First-principles data

Within DFT-r2SCAN, monoclinic Na2TiV2S6 (#12) is found to have a spin polarization P of the electric current of 100 %.